DFT results

| compound | symmetry | system | method | bulk modulus [GPa] |
|---|---|---|---|---|
| GaTiO | P4/nmm | - | rVV10 | 91 |
| HfZr5C6 | C2/m, no. 12 | - | DFT-r2SCAN | 233 |
| Fe5RhB2O12 | P2_1/m, no. 11 | - | r²SCAN+U | 200 |
| LiNb3O8 | Cm, no. 8 | - | DFT-r2SCAN | 124 |
| CsYCdSe3 | Cmcm, no. 63 | - | r²SCAN+rVV10 | 27 |
| Sr2MgCl6 | C2/m, no. 12 | - | PET-MAD-S 1.6+D3(BJ) (machine-learned potential) | 30 |
| Cu2HfSi2S6 | C2 | - | DFT-r2SCAN | 73 |
| Sc3GeS2 | Immm, no. 71 | - | DFT-r2SCAN | 94 |
| Sn3Ge20 | Pm-3n, no. 223 | - | r²SCAN+rVV10 | 60 |
| Sr3PbH2 | Cmcm, no. 63 | at the lattice parameters of Ca3PbH2 | DFT-PBEsol | 58 |
| Sr4Pd3Zn | Pmm2 | - | DFT-r2SCAN | 36 |
| CaLuSeS | R3m, no. 160 | - | PET-MAD-S 1.6 (machine-learned potential) | 75 |
| La2MgAu4Zn3 | P-4m2, no. 115 | - | DFT-r2SCAN | 85 |
| GaAl2 | Pnma | - | DFT-r2SCAN | 80 |
| Ge2TcO6 | Pbcn | - | DFT-r2SCAN | 249 |
| Zn3Al | Pm-3m, no. 221 | - | DFT-r2SCAN | 88 |